DFT results

Ba$_4$Sb$_6$O$_{19}$ (I23), substitutional W on the Sb site ($\mathrm{W_{Sb}}$) by DD-RSH-CAM (remark: further charges may be stable) -> (+1/0) CTL above the VBM 2.67 eV, (+1/0) CTL below the CBM 1.60 eV
α-Al$_2$O$_3$ (R$\bar{3}$c), complex formed by substitutional Zn on the Al site and substitutional Ti on the Al site ($\mathrm{Zn_{Al}}$–$\mathrm{Ti_{Al}}$) by r2SCAN meta-GGA -> (+2/+1) CTL above the VBM -0.20 eV, (+1/0) CTL above the VBM 0.20 eV, (0/−1) CTL above the VBM 4.16 eV, (−1/−2) CTL above the VBM 6.12 eV